Computed values

We ran DFT (LDA) on PbCaZrTiO<sub>6</sub> (space group I-4) and found that its cell volume V is 244.1 Å³, its number of atoms in the cell is 20 and its volume per atom is 12.20 Å³.

We ran HSE12 on Zr<sub>3</sub>CP (space group Cmcm) and found that its cell volume V is 327.6 Å³ and its number of formula units Z is 4.

We ran r2SCAN+D4 on monazite NdPO<sub>4</sub> and found that its cell volume V (Z = 4) is 292.1 Å³.

When Sc<sub>3</sub>RhZn<sub>2</sub> (space group P4/mmm) is calculated with r2SCAN+D3(BJ), the cell volume V is 104.8 Å³ and the number of formula units Z is 1.

When FeCo<sub>2</sub>Ni (space group P3m1) is calculated with DFT-PBEsol, the cell volume V is 42.21 Å³ and the number of atoms in the cell is 4.

When Ti2VAl (space group Cmcm) is calculated with DFT (r2SCAN), the cell volume V (16 atoms) is 257.1 Å³.

We ran hybrid DFT (HSE06) on W<sub>2</sub>SiN (space group P2) and found that its cell volume V is 50.85 Å³ and its number of formula units Z is 1.

We ran DFT (r2SCAN) on Heusler Pd<sub>2</sub>MnGe (space group Fm-3m) and found that its cell volume V (16 atoms) is 236.8 Å³ and its volume per atom is 14.80 Å³.

We ran r2SCAN+rVV10 on BaPb<sub>3</sub>S<sub>4</sub> (space group I4/mmm) and found that its cell volume V is 445.4 Å³, its number of formula units Z is 2 and its volume per atom is 27.84 Å³.

We ran PET-OMat-S (machine-learned potential) on GdIr<sub>3</sub>C (space group Pm-3m) and found that its cell volume V is 75.11 Å³, its number of atoms in the cell is 5 and its volume per atom is 15.02 Å³.

When K2SeSO8 (space group P1) is calculated with MACE-MPA-0 (machine-learned potential), the cell volume V is 211.4 Å³ and the number of atoms in the cell is 12.

We ran MACE-MPA-0 (machine-learned potential) on Ti<sub>3</sub>Ni<sub>2</sub>AgAl<sub>15</sub> (space group Cm) and found that its cell volume V is 660.9 Å³ and its number of formula units Z is 2.

When Pd<sub>5</sub>Te<sub>2</sub> (space group C2/m) is calculated with DFT (r2SCAN), the cell volume V (28 atoms) is 490.2 Å³ and the volume per atom is 17.51 Å³.

We ran DFT (r2SCAN) on Y<sub>2</sub>O<sub>2</sub>Se (space group P6<sub>3</sub>/mmc) and found that its cell volume V (10 atoms) is 173.5 Å³.

We ran PET-MAD-S 1.6+D3(BJ) (machine-learned potential) on ordered GaP<sub>0.75</sub>As<sub>0.25</sub> (space group Pm) and found that its cell volume V is 164.3 Å³, its number of atoms in the cell is 8 and its volume per atom is 20.54 Å³.

We ran HSE12s on Hf<sub>5</sub>Si (space group R32) and found that its cell volume V (hexagonal axes) is 377.3 Å³ and its number of atoms in the cell is 18.

When ordered Ta<sub>0.5</sub>Nb<sub>0.5</sub>Pd (space group P4/mmm) is calculated with DFT-PBEsol, the cell volume V is 63.03 Å³ and the number of atoms in the cell is 4.

When LiGe<sub>2</sub>VO<sub>6</sub> (space group P-1) is calculated with r2SCAN+U, the cell volume V is 187.8 Å³ and the number of formula units Z is 2.

When WZ AlAs is calculated with DFT-PBEsol, the cell volume V (Z = 2) is 91.68 Å³.

We ran r2SCAN+rVV10 on 1T-HfS<sub>2</sub> and found that its cell volume V is 67.09 Å³ and its number of formula units Z is 1.

We ran r2SCAN+U on NaMoO2 (space group R-3m) and found that its cell volume V (hexagonal axes, Z = 3) is 140.5 Å³.

We ran DFT (r2SCAN) on ZrGe<sub>7</sub> (space group Pmma) and found that its cell volume V (16 atoms) is 352.5 Å³.

When Sr<sub>2</sub>Pd<sub>3</sub>Si<sub>5</sub> (space group Ibam) is calculated with DFT (r2SCAN), the cell volume V is 730.0 Å³, the number of formula units Z is 4 and the volume per atom is 18.25 Å³.

We ran DFT-PBEsol on VWPt2 (space group C2/m) and found that its cell volume V is 115.7 Å³ and its number of atoms in the cell is 8.

When NiBi<sub>4</sub> (space group P4/nbm) is calculated with DFT (r2SCAN) (remark: doubtful), the cell volume V is 291.8 Å³ and the number of atoms in the cell is 10.

When TlCuZrN<sub>2</sub> (space group P-4m2) is calculated with DFT (r2SCAN), the cell volume V is 90.57 Å³, the number of atoms in the cell is 5 and the volume per atom is 18.11 Å³.

When Ba<sub>6</sub>Mg<sub>2</sub>CrTaMo<sub>2</sub>O<sub>18</sub> (space group Immm) is calculated with r2SCAN+U, the cell volume V is 794.4 Å³, the number of formula units Z is 2 and the volume per atom is 13.24 Å³.

We ran DFT (r2SCAN) on NaOsO3 (space group R3) and found that its cell volume V (hexagonal axes, Z = 6) is 511.5 Å³ and its volume per atom is 17.05 Å³.

When Pt<sub>2</sub>AgGa<sub>2</sub> (space group P-3m1) is calculated with AM05, the cell volume V (5 atoms) is 85.08 Å³ and the volume per atom is 17.02 Å³.

We ran r2SCAN+rVV10 on Zr<sub>3</sub>NbC<sub>4</sub> (space group R-3m) and found that its cell volume V (hexagonal axes, 24 atoms) is 300.0 Å³.

We ran DFT (LDA) on PbSnO2 (space group P21/m) and found that its cell volume V (Z = 2) is 146.0 Å³.

When Gd3BiMo6O24 (space group P1) is calculated with DFT (r2SCAN), the cell volume V is 472.6 Å³, the number of formula units Z is 1 and the volume per atom is 13.90 Å³.